Calculated properties

Q: What does r2SCAN give for SrAu2Zn (R-3m)?
A: The density of states at the Fermi level is 0.36 per eV per atom.

Q: What does r2SCAN give for Ca8Al (I4/mmm)?
A: The density of states at the Fermi level is 0.70 per eV per atom.

Task: estimate the r2SCAN result for CaNiPt2 (R-3m).
Answer: density of states at the Fermi level 0.59 per eV per atom

Q: What does r2SCAN give for ZrIr4Ga3 (P4/mmm)?
A: The density of states at the Fermi level is 0.29 per eV per atom.

Q: What does r2SCAN give for CuAu6Ga (I4/mmm)?
A: The density of states at the Fermi level is 0.25 per eV per atom.

Q: What does r2SCAN give for CeCu2In (Fm-3m)?
A: The density of states at the Fermi level is 0.82 per eV per atom.

Task: estimate the r2SCAN+rVV10 result for Ba6PS4 (Cmcm).
Answer: density of states at the Fermi level 0.20 per eV per atom

Q: What does r2SCAN give for MgPd3 (Pmmn)?
A: The density of states at the Fermi level is 0.60 per eV per atom.